Formula	Symmetry	Method	Relative spread of the superconducting gap Δ$_{k}$ across the Fermi surface in r2SCAN [%]	Clean-limit coherence length (r2SCAN) [nm]	Clean-limit London penetration depth (r2SCAN) [nm]	λ⟨ω²⟩ (r2SCAN) [meV²]	Electron-phonon-coupling-weighted log-average phonon energy [meV]
Nb2N	P-3m1	DFT (r2SCAN)	52	195	42	663	25.3